Computed values

With HSE, we obtain for ZnScGaO₄ (space group No. 160) a calculated band gap of 4.2 eV. Calculations on La3AgSiSe7 (space group P63) with r²SCAN yield a largest longitudinal e of 0.48 C/m², a largest longitudinal d of 9.8 pC/N, a largest shear d of 14.1 pC/N, a size of hydrostatic d of 2.3 pC/N, a largest longitudinal g of 64.8 mV m/N and a largest thickness coupling k2 of 1.6 %. With GGA-PBEsol, we obtain for W2Ru5Cu (space group Amm2) (remark: without LO-TO splitting) a highest zone-center phonon of 260 cm⁻¹. Calculations on C₁₂H₁₄Cl₂N₂Zn (space group No. 15) with r2SCAN+rVV10 yield an electron mass (along b) of 2.3 m_e, an electron mass (at 9° from a) of 3.6 m_e and an electron mass (at 9° from the normal to the ab plane) of 9.9 m_e. Calculations on NaZr₆Ti₃Nb₆N₁₂S₆ (space group No. 189) with r²SCAN yield a calculated band gap of 0.0 eV. With r²SCAN, we obtain for Na₂Sb(SO₄)F₃ (space group No. 64) a field gradient Vzz (Sb) of -31.9 ×10²¹ V/m², a field gradient's asymmetry (Sb) of 0.29, a quadrupole coupling size (Sb) of 419 MHz, a highest NQR line (Sb) of 124 MHz, a field gradient Vzz (S) of 1.09 ×10²¹ V/m² and a field gradient's asymmetry (S) of 0.84. With r2SCAN+rVV10, we obtain for KCeVS4 (space group P21/m) a site moments (Ce) of 0.96 μB and a site moments (V) of 0.89 μB. With r2SCAN+rVV10 with HSE06 band edges, we obtain for Pnma IrGe(001) on I4/mmm Ba4Sb2O(001) (remark: this method failed a lab check: a barrier's change between two metals on one substrate) an electron barrier of 0.19 eV and a hole barrier of 0.76 eV. Calculations on NaVSi₂O₆ pyroxene (absolute temperature 600 K) with r2SCAN+U yield a cubic forces at classical thermal displacements percent of harmonic of 19, a four phonon percent of heat carrying phonons scattering of 17 and a tunnelling percent of conductivity of 20. With r2SCAN with spin–orbit coupling, we obtain for Ca₂InRh₃O₈ (space group No. 160) a valence spin splitting of 11 meV, a valence spin splitting coefficient α of 0.12 eV Å, a conduction spin splitting of 0.00 meV and a conduction spin splitting coefficient α of 0.13 eV Å. With r2SCAN+U, we obtain for copper bismuth oxide (space group No. 108) an energy above hull of 91 meV/atom, a density of 8.33 g/cm³ and a formation energy with spin-orbit coupling of -1.037 eV/atom. As measured, Bi2CuO4 (kusachiite, P4/ncc) has a density of 8.5 g/cm³. With r2SCAN+rVV10 with HSE06 band edges, we obtain for rhombohedral KLaO₂(101̄4)/cubic AlP(110) a valence offset (film less substrate) of -1.69 eV and a conduction offset (film less substrate) of 1.18 eV. With r2SCAN with HSE06 band edges, we obtain for a P_{Ga} center in CuPt-ordered Ga₂AsP (3a (0, 0, 0)) a unpaired electrons (charge +2) of 0.00, a unpaired electrons (charge +1) of 1, a unpaired electrons (charge 0) of 0.00 and a unpaired electrons (charge -1) of 1. With r2SCAN+rVV10, we obtain for Tl3Nd2AcTe6 (space group C2/m) a band centre from the valence band top (filled shells, Ac 5f) of -3.25 eV, an electrons per atom (filled shells, Te 5s) of 1.7, a band centre from the valence band top (filled shells, Te 5s) of -10.79 eV, an electrons per atom (filled shells, Te 5p) of 4.5 and a band centre from the valence band top (filled shells, Te 5p) of -2.30 eV. With r2SCAN+rVV10, we obtain for RbCeTeSe (space group No. 160) an electron density of states mass of 19 m_e, an effective density of conduction states at 300 K of 2.1e+21 per cm³, a distance to the next conduction band of its spin of 0.00 eV, a hole density of states mass of 26 m_e, an effective density of valence states at 300 K of 3.4e+21 per cm³ and a distance to the next valence band of its spin of 0.95 eV. Calculations on the (100) surface of Cu3In (space group I4/mmm) (3.8 Å film) with r²SCAN yield a surface energy of 1.2 J/m². Calculations on Sc₂Si (space group No. 13) with r²SCAN yield a formation energy of -0.7 eV per atom. With r²SCAN, we obtain for RhPdZn₆ (space group No. 69) an interband ε2 (3 eV) of 11 and an interband ε2 (5 eV) of 8.1. With GFN1-xTB (tight binding), we obtain for GaAl₅SbAs₅ (space group No. 156) (-4.5% (0001) biaxial strain) a lowest optical phonon at the zone centre (negative if imaginary) of -41.40 cm⁻¹. With r2SCAN with spin–orbit coupling, we obtain for C₁₂H₁₃N₃O₅ (space group No. 2) a valence spin splitting of 0.00 meV, a valence spin splitting coefficient α of 0.00 eV Å, a conduction spin splitting of 0.00 meV and a conduction spin splitting coefficient α of 0.00 eV Å. Calculations on Hf₂FeZn (space group No. 123) with r²SCAN yield a states at the Fermi level of 0.50 per eV per atom. Calculations on Sr₂LuReO₆ (space group No. 2) with HSE yield a calculated band gap of 1.0 eV. With r2SCAN+rVV10, we obtain for K₆CdBr₈ (space group No. 225) a formation energy of -1.8 eV per atom. With r²SCAN, we obtain for Rh₄Cu (space group No. 166) a magnetic moment of 0.0 μB per atom.